Calculated properties

| Compound | Symmetry | Functional | Resistivity rise at 300 K [% per K] | Resistivity at 77 K [μΩ cm] | Resistivity of 8nm wire along best of three axes at 300 K [μΩ cm] | Current weighted mean free path at 300 K [nm] | Drude lifetime at 300 K [fs] | Electronic thermal conductivity by Wiedemann Franz at 300 K [W/(m K)] |
|---|---|---|---|---|---|---|---|---|
| As$_{3}$GeLa$_{8}$Se$_{4}$ | R$\bar{3}$m | r²SCAN | 0.35 | 3.9 | 54 | 11 | 16 | 32 |
| RhGe4 | P3121 | r²SCAN | 0.36 | 20 | 92 | 3.2 | 7.3 | 6.1 |
| LaNiSi | I41md | r²SCAN | 0.36 | 19 | 120 | 2.3 | 5.8 | 6.4 |
| P$_{2}$Sc$_{3}$Te | P6$_{3}$/mmc | PBEsol + spin-orbit coupling | 0.40 | 1.6 | 26 | 15 | 29 | 42 |
| GaHf$_{2}$Sb$_{3}$ | P$\bar{4}$m2 | PBEsol + spin-orbit coupling | 0.35 | 6.1 | 47 | 7.2 | 9.8 | 22 |
| zirconium triiodide (ZrI$_{3}$) | P6$_{3}$/mcm | PBEsol + spin-orbit coupling | 0.34 | 47 | 110 | 2.4 | 4.7 | 3.5 |
| InPt$_{2}$Y$_{2}$ | P4/mbm | PBEsol + spin-orbit coupling | 0.34 | 9.7 | 45 | 4.0 | 7.2 | 16 |
| AlRhY | Pnma | r²SCAN | 0.36 | 8.0 | 38 | 4.3 | 8.0 | 16 |
| ZrNi4P2 | P42/mnm | r²SCAN | 0.38 | 5.1 | 49 | 3.2 | 10 | 17 |